Calculated properties

1. RaAuBi(112) slab (I41md): r2SCAN+rVV10 surface formation energy 0.6 J/m^2
2. Sr2PdAs2(110) slab (Immm): r²SCAN surface formation energy 0.6 J/m^2
3. ScInS2(0001) slab (P63/mmc): r2SCAN+rVV10 surface formation energy 0.2 J/m^2
4. TaO(AsO4) (Pnma), (101) surface: r²SCAN surface formation energy 1.2 J/m^2